Computed values

## Cu2VBr6 (copper vanadium bromide) in C2/c
r²SCAN+U+rVV10 results
Cu 3d orbital occupancy per atom: 9.6
occupied Cu 3d band centre relative to EF: -1.87 eV
V 3d orbital occupancy per atom: 3.5
occupied V 3d band centre relative to EF: -2.33 eV
Br 4p orbital occupancy per atom: 5.4
occupied Br 4p band centre relative to EF: -2.92 eV

## Ca2Pt2Ga intermetallic in C2/c
r²SCAN results
Pt 5d orbital occupancy per atom: 9.2
occupied Pt 5d band centre relative to EF: -3.30 eV
Ga 4s orbital occupancy per atom: 1.5
occupied Ga 4s band centre relative to EF: -6.41 eV
Ga 4p orbital occupancy per atom: 2.7
occupied Ga 4p band centre relative to EF: -2.83 eV

## Eu2GaO3F in P4/nmm
r²SCAN results
Ga 4p orbital occupancy per atom: 0.7
occupied Ga 4p band centre relative to EF: -7.36 eV
O 2p orbital occupancy per atom: 4.9
occupied O 2p band centre relative to EF: -5.73 eV
F 2p orbital occupancy per atom: 5.6
occupied F 2p band centre relative to EF: -7.80 eV

## C11H9F2N3O in P-1
r²SCAN+rVV10 results
C 2p orbital occupancy per atom: 2.7
mean energy of the filled carbon 2p states measured from the valence band edge: -4.80 eV
H 1s orbital occupancy per atom: 0.7
mean energy of the filled hydrogen 1s states measured from the valence band edge: -5.41 eV
O 2p orbital occupancy per atom: 4.6
mean energy of the filled oxygen 2p states measured from the valence band edge: -2.84 eV

## NaBrF6 in R-3
r²SCAN results
Br 4p orbital occupancy per atom: 2.1
mean energy of the filled bromine 4p states measured from the valence band edge: -7.02 eV
F 2p orbital occupancy per atom: 5.4
mean energy of the filled fluorine 2p states measured from the valence band edge: -2.56 eV

## C10H10CoI in Cmcm
r²SCAN+rVV10 results
Co 3d orbital occupancy per atom: 7.5
mean energy of the filled cobalt 3d states measured from the valence band edge: -2.04 eV
C 2p orbital occupancy per atom: 3.0
H 1s orbital occupancy per atom: 0.7
mean energy of the filled hydrogen 1s states measured from the valence band edge: -7.11 eV
I 5p orbital occupancy per atom: 5.8

## BaAu3As3 (barium gold arsenide) in Pm-3n
r²SCAN+rVV10 results
As 4p orbital occupancy per atom: 3.9
occupied As 4p band centre relative to EF: -3.50 eV

## Hf2NiPd3Al2 intermetallic in P3m1
r²SCAN results
Al 3p orbital occupancy per atom: 2.4
occupied Al 3p band centre relative to EF: -3.05 eV

## Ba2CuF6 (barium copper fluoride) in C2/m
r²SCAN+U results
Ba 5p orbital occupancy per atom: 5.9
mean energy of the filled barium 5p states measured from the valence band edge: -9.94 eV
Cu 3d orbital occupancy per atom: 9.1
mean energy of the filled copper 3d states measured from the valence band edge: -2.80 eV
F 2p orbital occupancy per atom: 5.8
mean energy of the filled fluorine 2p states measured from the valence band edge: -2.54 eV

## SrRh2Bi2 intermetallic in P2_1/m
r²SCAN results
Rh 4d orbital occupancy per atom: 8.6
occupied Rh 4d band centre relative to EF: -2.12 eV
Bi 6s orbital occupancy per atom: 1.7
occupied Bi 6s band centre relative to EF: -11.40 eV
Bi 6p orbital occupancy per atom: 3.5
occupied Bi 6p band centre relative to EF: -3.34 eV

## Ba3Gd2O7 (barium gadolinium oxide) in I4/mmm
r²SCAN results
O 2p orbital occupancy per atom: 5.0
occupied O 2p band centre relative to EF: -1.69 eV

## L12 Zr3Al
r²SCAN results
Zr 4d orbital occupancy per atom: 3.1
occupied Zr 4d band centre relative to EF: -1.54 eV
Al 3p orbital occupancy per atom: 2.4
occupied Al 3p band centre relative to EF: -2.27 eV

## PaHCl6 in P-1
r²SCAN+rVV10 results
Pa 6d orbital occupancy per atom: 2.5
Pa 5f orbital occupancy per atom: 1.6
mean energy of the filled protactinium 5f states measured from the valence band edge: -0.98 eV
H 1s orbital occupancy per atom: 0.5
mean energy of the filled hydrogen 1s states measured from the valence band edge: -5.41 eV
Cl 3p orbital occupancy per atom: 5.2

## NaSb (sodium antimonide) in P2_1/c
r²SCAN+rVV10 results
Sb 5s orbital occupancy per atom: 1.7
mean energy of the filled antimony 5s states measured from the valence band edge: -8.92 eV
Sb 5p orbital occupancy per atom: 3.8
mean energy of the filled antimony 5p states measured from the valence band edge: -2.14 eV

## CrTh3N6 (chromium thorium nitride) in Cmc2_1
r²SCAN results
N 2p orbital occupancy per atom: 3.9
mean energy of the filled nitrogen 2p states measured from the valence band edge: -2.13 eV

## LaNiRhGaP in P4/nmm
r²SCAN results
Rh 4d orbital occupancy per atom: 8.4
occupied Rh 4d band centre relative to EF: -2.57 eV
Ga 4s orbital occupancy per atom: 1.1
occupied Ga 4s band centre relative to EF: -6.85 eV
Ga 4p orbital occupancy per atom: 2.0
occupied Ga 4p band centre relative to EF: -3.40 eV

## CeMgGa intermetallic in P-62m
r²SCAN results
Ce 5d orbital occupancy per atom: 2.2
occupied Ce 5d band centre relative to EF: -1.78 eV
Ce 4f orbital occupancy per atom: 1.2
occupied Ce 4f band centre relative to EF: -0.30 eV
Ga 4s orbital occupancy per atom: 1.3
occupied Ga 4s band centre relative to EF: -6.12 eV

## CsRe3O6F10 in P-1
r²SCAN results
Cs 5p orbital occupancy per atom: 6.0
mean energy of the filled cesium 5p states measured from the valence band edge: -4.10 eV
Re 5d orbital occupancy per atom: 3.7
mean energy of the filled rhenium 5d states measured from the valence band edge: -4.57 eV
O 2p orbital occupancy per atom: 4.4
mean energy of the filled oxygen 2p states measured from the valence band edge: -1.90 eV

## Sc2Mo4Al3C3 (scandium molybdenum aluminum carbide) in Cmcm
r²SCAN results
C 2p orbital occupancy per atom: 3.1
occupied C 2p band centre relative to EF: -4.66 eV

## Ba2V5O8(PO4)4 in Cm
r²SCAN+U results
Ba 5p orbital occupancy per atom: 5.9
mean energy of the filled barium 5p states measured from the valence band edge: -11.59 eV
V 3d orbital occupancy per atom: 2.9
mean energy of the filled vanadium 3d states measured from the valence band edge: -4.66 eV
P 3p orbital occupancy per atom: 1.0
mean energy of the filled phosphorus 3p states measured from the valence band edge: -6.71 eV

## Hf3Zr3CuSb2 (hafnium zirconium copper antimonide) in P-62m
r²SCAN results
Hf 5d orbital occupancy per atom: 3.1
occupied Hf 5d band centre relative to EF: -1.71 eV
Zr 4d orbital occupancy per atom: 3.2
occupied Zr 4d band centre relative to EF: -1.68 eV
Cu 3d orbital occupancy per atom: 9.5
occupied Cu 3d band centre relative to EF: -3.85 eV

## LaAg4Au intermetallic in F-43m
r²SCAN results
La 5d orbital occupancy per atom: 2.5
occupied La 5d band centre relative to EF: -2.51 eV
La 4f orbital occupancy per atom: 0.2
occupied La 4f band centre relative to EF: -2.56 eV
Ag 4d orbital occupancy per atom: 9.8
occupied Ag 4d band centre relative to EF: -5.06 eV

## Zr6In2Al intermetallic in P-62m
r²SCAN results
Zr 4d orbital occupancy per atom: 3.0
occupied Zr 4d band centre relative to EF: -1.19 eV
In 5s orbital occupancy per atom: 1.2
occupied In 5s band centre relative to EF: -5.81 eV
In 5p orbital occupancy per atom: 2.5
occupied In 5p band centre relative to EF: -1.92 eV

## Hf2ZnP in P21/m
r²SCAN results
Hf 5d orbital occupancy per atom: 3.4
occupied Hf 5d band centre relative to EF: -2.41 eV
Zn 3d orbital occupancy per atom: 9.9
occupied Zn 3d band centre relative to EF: -7.88 eV
P 3p orbital occupancy per atom: 3.8
occupied P 3p band centre relative to EF: -4.73 eV